Simulation summary

| Compound | Space group | System | Functional | Shear modulus [GPa] | Young's modulus [GPa] | experimental value |
|---|---|---|---|---|---|---|
| filled skutterudite NdFe₄P₁₂ | - | - | r2SCAN | 129 | 308 | - |
| RbPbF₃ | Pna2₁, No. 33 | - | r2SCAN+rVV10 | 5 | 15 | - |
| Ge₅P₄ | C2/m, No. 12 | - | r2SCAN | 20 | 47 | - |
| Ruddlesden-Popper Ba₂PbO₄ | I4/mmm, No. 139 | - | r2SCAN | 48 | 123 | - |
| Tl2PbTe2 | R-3m | - | r2SCAN+rVV10 | 13 | 33 | - |
| zinc-blende InP | F-43m | - | r2SCAN+rVV10 | 34 | 88 | shear modulus = 34 GPa, Young's modulus = 95 GPa (polycrystal) |
| Bi₈B₂₇O₃₆F₉ | P1, No. 1 | - | r2SCAN+rVV10 | 26 | 64 | - |
| MgGa₂ | P6₃/mmc, No. 194 | - | PBE | 9 | 25 | - |
| PrOs₂B₂ | Fddd, No. 70 | - | PBE | 62 | 167 | - |
| LiAuAl₂ | Fm3̄m, No. 225 | - | r2SCAN | 30 | 82 | - |
| MnPtSi | Pnma | - | r2SCAN | 51 | 136 | - |
| Cs2KCuF6 | Fm-3m | - | r2SCAN | 20 | 52 | - |
| LaRhAl4 | Pmma | no spin | r2SCAN | 59 | 146 | - |
| LiAl₂BrCl₆ | Cc, No. 9 | - | r2SCAN+rVV10 | 3 | 8 | - |
| WO₂ | Pbcn, No. 60 | - | r2SCAN | 132 | 345 | - |
| AgAuHgP₂ | Cmcm, No. 63 | - | r2SCAN+rVV10 | 21 | 58 | - |